DFT results

1. CdZnSe2 (space group P3m1): DFT-r2SCAN volume of the conventional unit cell 102.4 Å³, number of atoms in the cell 4
2. YTlO3 (space group R32): DFT-r2SCAN cell volume (hexagonal axes) 437.8 Å³, number of atoms in the cell 30
3. D022 hafnium trialuminide (space group I4/mmm, tetragonal): AM05 volume of the unit cell 135.3 Å³, number of atoms in the cell 8, volume per atom 16.92 Å³
4. Ag₂AuSn (space group I-4m2, tetragonal): DFT-r2SCAN cell volume V 151.5 Å³, number of formula units Z 2
5. Sn2CGe (space group R3m): PET-OMat-S (machine-learned potential) unit cell volume (hexagonal axes) 273.8 Å³, number of formula units Z 3
6. KNi₂Se₂ (space group I4/mmm, tetragonal): DFT-PBEsol volume of the unit cell 191.1 Å³, number of atoms in the cell 10
7. Sr₃MgIn₂ (space group P4/mmm, tetragonal): DFT-r2SCAN unit cell volume 207.1 Å³, number of atoms in the cell 6
8. ErZrMn₄Si₄ (space group P4/mmm, tetragonal): DFT-r2SCAN unit cell volume 149.3 Å³, number of atoms in the cell 10
9. cubic perovskite lead metastannate: CHGNet 0.3.0 (machine-learned potential) volume of the unit cell 70.27 Å³, number of formula units Z 1
10. ZnC₂N₂S₂ (space group C2/m, monoclinic): rVV10 unit-cell volume (Z = 2) 242.1 Å³, volume per atom 17.29 Å³
11. Mg₂Pt₄Pd₂B (space group I4/mmm, tetragonal): DFT-PBEsol conventional cell volume 259.4 Å³, number of formula units Z 2
12. VTiCN (space group R3m, rhombohedral): DFT (LDA) unit cell volume (hexagonal axes, 12 atoms) 106.3 Å³, volume per atom 8.859 Å³
13. BiSbSe₃ (space group Pnma, orthorhombic): DFT-PBEsol unit-cell volume 538.1 Å³, number of formula units Z 4
14. Sc₂GeS₄ (space group R-3m, rhombohedral): r²SCAN+D3(BJ) unit cell volume (hexagonal axes) 475.4 Å³, number of atoms in the cell 21
15. layered LiTiO₂: DFT-r2SCAN volume of the conventional unit cell (hexagonal axes, Z = 3) 107.6 Å³
16. Ag₃ZnCl₆ (space group Cmc2₁, orthorhombic): DFT-r2SCAN unit cell volume (40 atoms) 939.2 Å³
17. MoIr2CuAl4 (space group P4mm): DFT-r2SCAN volume of the conventional unit cell 109.7 Å³, number of formula units Z 1
18. In₆GaAlN₈ (space group P3m1, trigonal): DFT (LDA) unit cell volume 221.9 Å³, number of formula units Z 1
19. ZrTa₃Al₂ (space group Fmm2, orthorhombic): DFT-PBEsol unit cell volume 422.0 Å³, number of formula units Z 4
20. Sr₂ZrTiO₆ (space group I4/m, tetragonal): SevenNet-l3i5 (machine-learned potential) unit-cell volume 266.1 Å³, number of atoms in the cell 20, volume per atom 13.31 Å³
21. ZrTi₂C (space group P3m1, trigonal): DFT-r2SCAN unit cell volume 1260 Å³, number of formula units Z 20
22. hcp Rb (space group P63/mmc): DFT-PBE unit-cell volume 182.8 Å³, number of atoms in the cell 2
23. Gd₂Rh₃Si₅ (space group Ibam, orthorhombic): PBE+U cell volume V 669.6 Å³, number of atoms in the cell 40, volume per atom 16.74 Å³
24. WMoS₃Se (space group P3m1, trigonal): GFN1-xTB (tight binding) (remark: doubtful: it relaxed to a cell whose proportions differ from the given one's by over 8%) volume of the conventional unit cell 106.3 Å³, number of atoms in the cell 6